| crystal | space group | case | method | remark | result |
|---|---|---|---|---|---|
| Mn4Pd5In | Pmmm | - | DFT (r2SCAN) | - | Fermi-level density of states 0.21 per eV per atom |
| Zr3Al3C | Fd-3m | - | DFT (r2SCAN) | - | line resistivity at 8 nm linewidth and 300 K (square cross-section, r2SCAN with any spin-orbit coupling correction) 190.1 uOhm cm; Drude momentum relaxation time of electrons at 300 K in r2SCAN, with any spin-orbit coupling correction included 6.5 fs; phonon-limited electrical resistivity at 77 K from the Ziman formula 20.33 uOhm cm; plasma frequency (r2SCAN, with any SOC correction) 2.16 eV; relative increase in electron-phonon resistivity with temperature at 300 K in r²SCAN (spin-orbit correction included, if any) 0.387 % per K; resistivity along the most resistive direction divided by that along the least resistive (r²SCAN, any spin-orbit correction included) 1.00 |
| Sr3P6O6N8 | P-3 | V_Sr, site 2d at 1/3 2/3 0.12 | r2SCAN with HSE06 band edges | - | double acceptor level (-/2-) above E_v 1.01 eV; double acceptor level (-/2-) below E_c 5.00 eV |
| TiWAl6 | C2/m | - | EAM (force field) | doubtful: it relaxed to a cell whose proportions differ from the given one's by over 8% | bulk modulus K 81 GPa |
| Hf3Si2 | P4/mbm | +1% biaxial strain in the (001) plane, other dimensions held | DFT (r2SCAN) | - | calculated electronic band gap 0.0 eV |
| Ba2W3O10 | C2/m | - | hybrid DFT (HSE06) | - | calculated direct band gap 0.95 eV |
| K3USi2O8 | P-3m1 | - | r2SCAN+U | - | magnetic polarization J 0.052 T |
| MoSSe/MoTe2 van der Waals heterostructure | - | - | HSE06 with r2SCAN's spin-orbit shift | - | calculated E_g(MoTe2) 1.37 eV; calculated E_g(MoSSe) 1.94 eV |
| Ag2CdZn3Ga2S8 | P1 | - | DFT (r2SCAN) | - | density ρ 4.50 g cm⁻³; energy relative to competing phases 8 meV/atom; cohesive energy 3.30 eV atom⁻¹ |
| Ge6H18F2N2Pd | C2/m | - | r2SCAN+rVV10+SOC | - | V/N 12 Å^3/atom |
| Y3FeAl3Ge2 | P-62m | - | r2SCAN with spin–orbit coupling | - | magnetic anisotropy energy density -0.040 MJ/m³; magnetic anisotropy ΔE -0.044 meV per magnetic atom |
| Be3CdSeTe3 | R3m | on the lattice of Be3ZnSeTe3 | DFT (r2SCAN) | - | lowest ω_opt(Γ) (< 0 if imaginary) 29.17 cm^-1; mean high-frequency relative permittivity 6.969; directionally averaged long-wavelength refractive index 2.640 |
| C6H16Cl2GeN8 | C2/c | - | r2SCAN+rVV10 | - | calculated direct band gap 3.46 eV |
| ScZnAlSn | Pmmm | - | DFT (r2SCAN) | - | interband contribution to ε_2 at 3 eV 15; interband contribution to ε_2 at 5 eV 10 |
| GaAlSb2 | P-4m2 | Sb_i | r2SCAN+rVV10 with HSE06 band edges | further charges may be stable | acceptor level (0/-) above E_v 0.58 eV; acceptor level (0/-) below E_c 0.52 eV |
| inverse spinel nickel gallium oxide | Imma | - | r2SCAN+U | - | bulk modulus divided by modulus of rigidity 2.93; longitudinal elastic wave velocity (v_l) 6.84 km s⁻¹; transverse acoustic velocity 3.31 km s⁻¹; mean sound speed 3.72 km s⁻¹; Θ_D 508 K; amorphous limit of the lattice thermal conductivity 1.6 W/m-K |